Computed values

Q: What does HSE06+D3 give for Si2Se (space group P21212)?
A: The volume is 21 Å^3/atom.

Q: What does r2SCAN with HSE06 band edges give for the interface between crystalline AlMo and a-HfO2, with 7 O/nm² at the interface (remark: a learned potential made the glass; doubtful)?
A: The ΦBp is 4.041 eV.

Q: What does PBEsol give for V2Co2Zn (101) (space group P4/mbm, #127) (9.9 Å thick layer)?
A: The density of states N(E) averaged over approximately EF ± 0.2 eV is 1.071 states/eV per atom.

Q: What does r2SCAN+rVV10 give for Cs4Ga2S5 (space group P-1, #2)?
A: The electron effective mass mn* (density of states) is 1.8 mₑ, the electron effective density of states (Nc) at 300 K is 6.1e+19 cm⁻³, the energy offset of the second conduction band from the first is 0.04 eV, the effective hole mass is 12 mₑ, the DOS effective mass m*_DOS (holes) is 8.5 mₑ and the effective density of states in the valence band at 300 K is 6.2e+20 cm⁻³.

Task: estimate the r2SCAN+rVV10 result for Si(100) [Fd-3m] deposited on PbBr2(001) [Pnma].
Answer: interfacial work of separation 0.70 J/m², shortest nearest-neighbor distance across the interface 2.34 Å and interface dipole barrier 0.87 eV

Q: What does SCAN+rVV10 give for V4InGaC2 (space group P-6m2, #187) (superlattice period 3 + 3)?
A: The density of states N(E) averaged over approximately EF ± 0.4 eV is 0.609 states/eV per atom.

Q: What does MACE-MPA-0 (machine-learned potential) give for AgErTe2 (space group R-3m)?
A: The frequency of the lowest Γ-point optical mode (negative values denote imaginary frequencies) is 30.60 1/cm.

Task: estimate the r2SCAN result for Ag2ScInS4 (space group I-4, #82) (remark: without LO-TO splitting).
Answer: highest optical phonon frequency at Γ 349 1/cm

Q: What does PET-MAD-S 1.6 (machine-learned potential) give for In7GaP5Sb3 (space group R3m, #160)?
A: The volume is 28 Å^3/atom.

Task: estimate the r2SCAN+rVV10 result for SrCoGe (space group P4/nmm).
Answer: bulk modulus K 29 GPa

Q: What does r2SCAN give for Zr5Cd4SnB8 (space group R3m)?
A: The net spin moment is 0.0 Bohr magnetons per atom.

Task: estimate the r2SCAN result for TaNb2Pd (space group P4mm, #99).
Answer: nearest-neighbour Nb–Nb distance 2.79 Å, dNN(Ta–Nb) 2.81 Å and dNN(Ta–Pd) 2.82 Å

Task: estimate the r2SCAN+rVV10 result for C20H18Cl4N8Pd2 (space group P-1, #2).
Answer: hole mass 3° off [110] 5.5 mₑ and hole mass 4° off [101] 38 mₑ

Task: estimate the r2SCAN result for ScGeNbO6 (space group P42nm).
Answer: electron effective mass m* 1.40 mₑ

Task: estimate the r2SCAN+rVV10 result for CsTeSe3 (space group P2_1/c, #14).
Answer: mass density 4.92 g/cc, formation energy ΔEcp relative to the most competing phases -19 meV/atom and cohesive energy (E_coh) 2.85 eV per atom

Task: estimate the r2SCAN result for LaPt4Al6 (space group P-6m2, #187).
Answer: plasma frequency ωp 4.70 eV, square root of the mean-square Fermi velocity 6.22 ×10⁵ m/s, interconnect figure of merit ρλ 15.1 ×10⁻¹⁶ Ω m², lowest plasma frequency ωp 3.82 eV, largest principal value of ωp 6.08 eV and ρ0λ along the best axis 9.69 ×10⁻¹⁶ Ω m²

Task: estimate the r2SCAN result for Pd7Cu3 (space group C2/m).
Answer: density of states at the Fermi level 0.99 per eV per atom

Q: What does r2SCAN+rVV10 give for Sn4BiSb3 (space group Pm-3m, #221)?
A: The σ_abs/V for a small spherical nanoparticle in water at λ = 400–700 nm is 4.8 μm²/μm³ and the σ_abs/V for a small spherical nanoparticle in water at λ = 700–1350 nm is 1.4 μm²/μm³.

Q: What does r2SCAN give for Lu2AlSi2 (space group Immm)?
A: The density of states at the Fermi level is 0.44 per eV per atom.

Q: What does r2SCAN give for Sc4RhIr2Ga (space group R-3m, #166)?
A: The spectral reflectance R(λ) at 450 nm is 31 %, the spectral reflectance R(λ) at 550 nm is 40 %, the spectral reflectance R(λ) at 633 nm is 52 % and the spectral reflectance R(λ) at 650 nm is 55 %.

Q: What does PBEsol give for Hf2O (11-20) (space group P-31m, #162)?
A: The specific surface energy is 2.0 J/m².

Task: estimate the r2SCAN with HSE06 band edges result for a Cl-on-O substitution (Cl_{O}) in BaGeOF4 (space group Pbcm, #57).
Answer: luminescence band width at 300 K for capture of a hole by the defect with charge -1 0.84 eV

Task: estimate the PBEsol result for CrNi6Sn (space group P4/mmm) (+2% uniaxial strain along [001], other dimensions held).
Answer: strain-induced change in total energy 3.884 meV/atom and uniaxial stress (tension positive) 5.390 GPa

As measured, Ge3N4 (P31c) has a bulk modulus of 178 GPa (α).
Q: What does r2SCAN give for Ge3N4 (space group P31c)?
A: The band gap pressure coefficient is 58.0 meV/GPa, the calculated volume deformation potential of the band gap aV is -10.8 eV, the calculated slope of the minimum direct gap vs. ln(V/V0) is -10.7 eV and the bulk modulus B is 186 GPa.

Task: estimate the SevenNet-l3i5 (machine-learned potential) result for La4Ni5PtMn2Si8 (space group I-42m, #121).
Answer: shear modulus (VRH average) 41.97 GPa, polycrystalline Young's modulus (Hill) 111.0 GPa, frequency of the highest optical mode at Γ in the computed cell 315.1 1/cm, formation energy referenced to the P-4m2 phases of La2Ni3MnSi4 and La2Pt3MnSi4 -1.338 meV/atom, ν_VRH 0.323 and longitudinal sound velocity vl (polycrystalline) 4.811 km s⁻¹

Q: What does r2SCAN give for FeTa2S6 (space group Cm, #8)?
A: The NLO coefficient d_powder is 52.9 pm/V, the max. d_SHG (all polarizations parallel) is 76.6 pm/V and the Miller's ratio is 0.043 pm/V.

Task: estimate the r2SCAN+rVV10 result for CdCN2(01-12) [R-3m] deposited on Bi2MoO6(110) [Pca2_1].
Answer: interfacial work of separation 0.549 J/m², shortest nearest-neighbor distance across the interface 2.24 Å and interface dipole barrier -0.199 eV

Q: What does r2SCAN+rVV10 give for AgCu2PuCl8 (space group P-1, #2)?
A: The hole effective mass mh* at 11° from the (100) normal is 4.5 mₑ, the effective hole mass at 9 degrees from the direction perpendicular to the a–c plane is 8.1 mₑ and the hole effective mass at 9° from the c axis is 11 mₑ.

Q: What does HSE06 give for Nd5As2O10Cl (space group C2/m, #12)?
A: The ε_inf is 3.89, the optical refractive index is 1.97, the birefringence is 0.085, the reflectivity below the band gap is 0.107 and the electronic polarizability is 33.8 Å³ per formula unit.

Task: estimate the SCAN+rVV10 result for NbMo6 (10-11) (space group R-3m, #166) (7.6 Å thick layer).
Answer: workfunction 4.1 eV

Task: estimate the r2SCAN with HSE06 band edges result for In vacancy in InGa7N8 (space group Cm) (in equilibrium with the phases into which the crystal would decompose).
Answer: E_form (EF at midgap) 5.61 eV

Task: estimate the r2SCAN result for Na2PbF6 (space group P-31m, #162).
Answer: E above hull 0.0 meV/atom, cohesive energy (E_coh) 3.71 eV per atom, mass density 4.77 g/cc and SOC-corrected formation energy -2.541 eV per atom